Simulation summary

When α-sodium disulfide [P-62m, no. 189] is calculated with r²SCAN shifted to the HSE06 gap, the static refractive index n(0) is 1.90, the high-frequency dielectric constant is 3.61, the refractive index at a wavelength of 589 nm is 1.96, the double refraction at long wavelengths is 0.423, the birefringence Δn at 589 nm is 0.475 and the energy at which direct absorption first reaches 1 per micrometre is 4.45 eV.

When monoclinic Rb2KRuO4 [C2, no. 5] is calculated with r²SCAN shifted to the HSE06 gap, the static refractive index n(0) is 1.84, the high-frequency dielectric constant is 3.40, the refractive index at a wavelength of 589 nm is 1.96, the double refraction at long wavelengths is 0.121, the birefringence Δn at 589 nm is 0.178 and the energy at which direct absorption first reaches 1 per micrometre is 2.27 eV.

We ran r²SCAN+U shifted to the HSE06 gap on monoclinic Zn3Ni2Mn4O12 [C2/c, no. 15] and found that its static refractive index n(0) is 2.30, its high-frequency dielectric constant is 5.28, its refractive index at a wavelength of 589 nm is 2.57, its double refraction at long wavelengths is 0.055, its birefringence Δn at 589 nm is 0.043 and its energy at which direct absorption first reaches 1 per micrometre is 2.06 eV.

When triclinic (NH4)4(HTeOF3)(HTeSO5F3)(SO4) [P1, no. 1] is calculated with r²SCAN+rVV10 shifted to the HSE06 gap, the static refractive index n(0) is 1.59, the high-frequency dielectric constant is 2.54, the refractive index at a wavelength of 589 nm is 1.61, the double refraction at long wavelengths is 0.053, the birefringence Δn at 589 nm is 0.060 and the Abbe coefficient is 52.

We ran r²SCAN shifted to the HSE06 gap on cubic Ca3CdF8 [Pm-3m, no. 221] and found that its static refractive index n(0) is 1.49, its high-frequency dielectric constant is 2.23, its refractive index at a wavelength of 589 nm is 1.50, its Abbe coefficient is 93, its energy at which direct absorption first reaches 1 per micrometre is 7.93 eV and its theoretical excess of the optical onset over the energy gap is 0.61 eV.

When SrLaCuOsO6 [P1] is calculated with r²SCAN shifted to the HSE06 gap, the static refractive index n(0) is 2.43, the high-frequency dielectric constant is 5.88, the refractive index at a wavelength of 589 nm is 2.73, the double refraction at long wavelengths is 0.309, the birefringence Δn at 589 nm is 0.625 and the energy at which direct absorption first reaches 1 per micrometre is 2.47 eV.

We ran r²SCAN+U+rVV10 shifted to the HSE06 gap on CsCoCrCl6 [C2] and found that its static refractive index n(0) is 1.75, its high-frequency dielectric constant is 3.07, its refractive index at a wavelength of 589 nm is 1.79, its double refraction at long wavelengths is 0.021, its birefringence Δn at 589 nm is 0.027 and its Abbe coefficient is 25.

We ran r²SCAN+U shifted to the HSE06 gap on Sr2MnGaO5 [Ima2] and found that its static refractive index n(0) is 1.94, its high-frequency dielectric constant is 3.77, its refractive index at a wavelength of 589 nm is 2.00, its double refraction at long wavelengths is 0.095, its birefringence Δn at 589 nm is 0.128 and its Abbe coefficient is 21.

When orthorhombic Rb2LiInAs2 [Ibam, no. 72] is calculated with r²SCAN+rVV10 shifted to the HSE06 gap, the static refractive index n(0) is 2.69, the high-frequency dielectric constant is 7.24, the refractive index at a wavelength of 589 nm is 3.20, the double refraction at long wavelengths is 0.175, the birefringence Δn at 589 nm is 0.184 and the energy at which direct absorption first reaches 1 per micrometre is 1.66 eV.

When trigonal KTlNbCl6 [P-31c, no. 163] is calculated with r²SCAN+rVV10 shifted to the HSE06 gap, the static refractive index n(0) is 1.93, the high-frequency dielectric constant is 3.72, the refractive index at a wavelength of 589 nm is 1.76, the double refraction at long wavelengths is 0.141, the birefringence Δn at 589 nm is 0.141 and the energy at which direct absorption first reaches 1 per micrometre is 1.57 eV.

When trigonal Ra3ZnNb2O9 [P-3m1, no. 164] is calculated with r²SCAN shifted to the HSE06 gap, the static refractive index n(0) is 2.15, the high-frequency dielectric constant is 4.63, the refractive index at a wavelength of 589 nm is 2.21, the double refraction at long wavelengths is 0.020, the birefringence Δn at 589 nm is 0.022 and the Abbe coefficient is 28.

We ran r²SCAN+rVV10 shifted to the HSE06 gap on Cs2PaSeI5 [I4mm] and found that its static refractive index n(0) is 2.05, its high-frequency dielectric constant is 4.21, its refractive index at a wavelength of 589 nm is 2.17, its double refraction at long wavelengths is 0.063, its birefringence Δn at 589 nm is 0.076 and its energy at which direct absorption first reaches 1 per micrometre is 2.84 eV.

When Rb3NaCo2Cl8 [P-3m1] is calculated with r²SCAN+U+rVV10 shifted to the HSE06 gap, the static refractive index n(0) is 1.62, the high-frequency dielectric constant is 2.63, the refractive index at a wavelength of 589 nm is 1.64, the double refraction at long wavelengths is 0.031, the birefringence Δn at 589 nm is 0.034 and the Abbe coefficient is 42.

When monoclinic copper(II) chromate [C2/c, no. 15] is calculated with r²SCAN shifted to the HSE06 gap, the static refractive index n(0) is 2.14, the high-frequency dielectric constant is 4.58, the refractive index at a wavelength of 589 nm is 2.26, the double refraction at long wavelengths is 0.238, the birefringence Δn at 589 nm is 0.278 and the Abbe coefficient is 12.

We ran r²SCAN shifted to the HSE06 gap on tetragonal Ba3Tc2O7 [I4/mmm, no. 139] and found that its static refractive index n(0) is 2.38, its high-frequency dielectric constant is 5.65, its refractive index at a wavelength of 589 nm is 2.55, its double refraction at long wavelengths is 0.070, its birefringence Δn at 589 nm is 0.131 and its Abbe coefficient is 8.5.

When monoclinic KAcZnS3 [P21/m, no. 11] is calculated with r²SCAN+rVV10 shifted to the HSE06 gap, the static refractive index n(0) is 2.07, the high-frequency dielectric constant is 4.30, the refractive index at a wavelength of 589 nm is 2.15, the double refraction at long wavelengths is 0.126, the birefringence Δn at 589 nm is 0.146 and the Abbe coefficient is 19.

When monoclinic TlAg3Cl2F6 [C2/m, no. 12] is calculated with r²SCAN shifted to the HSE06 gap, the static refractive index n(0) is 3.79, the high-frequency dielectric constant is 14.3, the refractive index at a wavelength of 589 nm is 1.42, the double refraction at long wavelengths is 2.916, the birefringence Δn at 589 nm is 0.704 and the energy at which direct absorption first reaches 1 per micrometre is 0.75 eV.

We ran r²SCAN+U shifted to the HSE06 gap on monoclinic MnGaF5 [C2/c, no. 15] and found that its static refractive index n(0) is 1.46, its high-frequency dielectric constant is 2.14, its refractive index at a wavelength of 589 nm is 1.47, its double refraction at long wavelengths is 0.013, its birefringence Δn at 589 nm is 0.015 and its Abbe coefficient is 78.

We ran r²SCAN shifted to the HSE06 gap on monoclinic Cs2RbSmF6 [P21/c, no. 14] and found that its static refractive index n(0) is 1.47, its high-frequency dielectric constant is 2.15, its refractive index at a wavelength of 589 nm is 1.47, its double refraction at long wavelengths is 0.002, its birefringence Δn at 589 nm is 0.002 and its Abbe coefficient is 85.

We ran r²SCAN shifted to the HSE06 gap on monoclinic BaNbF6 [C2/m, no. 12] and found that its static refractive index n(0) is 1.57, its high-frequency dielectric constant is 2.47, its refractive index at a wavelength of 589 nm is 1.58, its double refraction at long wavelengths is 0.033, its birefringence Δn at 589 nm is 0.033 and its energy at which direct absorption first reaches 1 per micrometre is 5.94 eV.

We ran r²SCAN+rVV10 shifted to the HSE06 gap on rhombohedral Na2TlHoBr6 [R3, no. 146] and found that its static refractive index n(0) is 1.85, its high-frequency dielectric constant is 3.43, its refractive index at a wavelength of 589 nm is 1.90, its double refraction at long wavelengths is 0.011, its birefringence Δn at 589 nm is 0.012 and its Abbe coefficient is 24.

When tetragonal MnRhGeO6 [P42nm, no. 102] is calculated with r²SCAN+U shifted to the HSE06 gap, the static refractive index n(0) is 3.01, the high-frequency dielectric constant is 9.06, the refractive index at a wavelength of 589 nm is 2.12, the double refraction at long wavelengths is 0.236, the birefringence Δn at 589 nm is 0.759 and the energy at which direct absorption first reaches 1 per micrometre is 1.50 eV.

When cubic Ba2LaNbO6 [Fm-3m, no. 225] is calculated with r²SCAN shifted to the HSE06 gap, the static refractive index n(0) is 2.05, the high-frequency dielectric constant is 4.20, the refractive index at a wavelength of 589 nm is 2.10, the Abbe coefficient is 30, the energy at which direct absorption first reaches 1 per micrometre is 4.67 eV and the theoretical excess of the optical onset over the energy gap is 0.14 eV.

We ran r²SCAN shifted to the HSE06 gap on trigonal SmDyCF2 [P3m1, no. 156] and found that its static refractive index n(0) is 2.54, its high-frequency dielectric constant is 6.45, its refractive index at a wavelength of 589 nm is 3.16, its double refraction at long wavelengths is 0.265, its birefringence Δn at 589 nm is 0.666 and its energy at which direct absorption first reaches 1 per micrometre is 1.92 eV.

When trigonal RbOsTeO6 [P312, no. 149] is calculated with r²SCAN shifted to the HSE06 gap, the static refractive index n(0) is 2.02, the high-frequency dielectric constant is 4.08, the refractive index at a wavelength of 589 nm is 2.35, the double refraction at long wavelengths is 0.381, the birefringence Δn at 589 nm is 0.783 and the energy at which direct absorption first reaches 1 per micrometre is 2.11 eV.

Measurements on BaTiO3 (P4mm) find a refractive index of 2.4 (average index), an electronic permittivity of 5.76 (square of refractive index) and a size of the birefringence of 0.055 (tetragonal, single crystal, at 589 nm, 298 K). When tetragonal barium titanate [P4mm, no. 99] is calculated with r²SCAN shifted to the HSE06 gap, the static refractive index n(0) is 2.23, the high-frequency dielectric constant is 4.98, the refractive index at a wavelength of 589 nm is 2.31, the double refraction at long wavelengths is 0.051, the birefringence Δn at 589 nm is 0.074 and the Abbe coefficient is 20.

We ran r²SCAN+rVV10 shifted to the HSE06 gap on Cs4LaAc3S8 [R-3m] and found that its static refractive index n(0) is 2.09, its high-frequency dielectric constant is 4.35, its refractive index at a wavelength of 589 nm is 2.17, its double refraction at long wavelengths is 0.068, its birefringence Δn at 589 nm is 0.083 and its Abbe coefficient is 16.

When monoclinic CuAu2F12 [C2/c, no. 15] is calculated with r²SCAN shifted to the HSE06 gap, the static refractive index n(0) is 1.86, the high-frequency dielectric constant is 3.47, the refractive index at a wavelength of 589 nm is 1.93, the double refraction at long wavelengths is 0.069, the birefringence Δn at 589 nm is 0.089 and the Abbe coefficient is 17.

When triclinic C15H8ClFO2 [P-1, no. 2] is calculated with r²SCAN+rVV10 shifted to the HSE06 gap, the static refractive index n(0) is 1.85, the high-frequency dielectric constant is 3.43, the refractive index at a wavelength of 589 nm is 1.92, the double refraction at long wavelengths is 0.336, the birefringence Δn at 589 nm is 0.401 and the Abbe coefficient is 15.

We ran r²SCAN+U shifted to the HSE06 gap on triclinic CoCrPaO6 [P-1, no. 2] and found that its static refractive index n(0) is 2.37, its high-frequency dielectric constant is 5.62, its refractive index at a wavelength of 589 nm is 2.58, its double refraction at long wavelengths is 0.192, its birefringence Δn at 589 nm is 0.228 and its energy at which direct absorption first reaches 1 per micrometre is 2.21 eV.

When monoclinic La2P3N7 [C2/c, no. 15] is calculated with r²SCAN shifted to the HSE06 gap, the static refractive index n(0) is 2.22, the high-frequency dielectric constant is 4.92, the refractive index at a wavelength of 589 nm is 2.27, the double refraction at long wavelengths is 0.090, the birefringence Δn at 589 nm is 0.101 and the Abbe coefficient is 31.

When rhombohedral BiAlO3 [R3m, no. 160] is calculated with r²SCAN shifted to the HSE06 gap, the static refractive index n(0) is 2.27, the high-frequency dielectric constant is 5.14, the refractive index at a wavelength of 589 nm is 2.34, the double refraction at long wavelengths is 0.048, the birefringence Δn at 589 nm is 0.065 and the Abbe coefficient is 24.